Calculated properties

r2SCAN+rVV10 gives SnSr4SbO (Cmcm, orthorhombic) a 5p orbital population per Sb atom (occupied states) of 4.9, a centroid of the occupied Sb 5p PDOS (E_F = 0) of -1.43 eV, a 2p orbital population per O atom (occupied states) of 5.4 and a centroid of the occupied O 2p PDOS (E_F = 0) of -3.28 eV.
DFT-LDA gives zinc-blende BeTe (ε_[110] = -1.2%, uniaxial) a volume of 21.3 Å3/atom.
Boltzmann equation in r2SCAN+U gives Sc2Cu2Ba4O9 (Fmmm, orthorhombic) (remark: without scattering by spins) a κ_lat anisotropy ratio (max/min) at 300 K from BTE calculations using r2SCAN with a Hubbard U correction of 1.23, a lowest directional κ_L at 300 K (r2SCAN+U, phonon BTE) of 2.79 W/(m K), a r2SCAN+U BTE lattice thermal conductivity κ_lat at 300 K, averaged over x, y and z of 3.21 W/(m K) and an average κ_lat (r2SCAN+U, 300 K, grain size 50 nm) of 2.3 W/(m K).
r²SCAN gives Ga3RhSc3 (C2/m, monoclinic) a bare conduction-electron plasma energy E_p of 2.48 eV, a minimum unscreened plasma energy over polarizations of 1.73 eV, a lowest-energy plasmon of 14.43 eV, a plasmonic figure of merit −ε′/ε″ at 633 nm of 0.08, a fraction of incident sunlight absorbed by an opaque specimen of 45 % and a VLT (10 nm film) of 30 %.